Formula	Symmetry	System	Theory	V/N [Å^3/atom]
trigonal Al5 In1 N6	P31m, no. 157	-	DFT (r2SCAN)	11
BaZr2Se4	Cmcm	-	r2SCAN+rVV10	25
tetragonal B2 Ce2 Pt1 Rh5	I4/mmm, no. 139	-	DFT-PBEsol	15
orthorhombic Al1 B2 N3	Imm2, no. 44	-	hybrid DFT (HSE06)	7
KNa2YCl6	R3	-3% biaxial strain in the (0001) plane	MACE-MPA-0 (machine-learned potential)	29
EuPt2As2	P4/nmm	-	DFT (r2SCAN)	20
tetragonal Ba3 F2 O5 Y2	I4/mmm, no. 139	-	DFT (r2SCAN)	18
orthorhombic B4 C3 Ti5	Cmmm, no. 65	-	DFT (r2SCAN)	9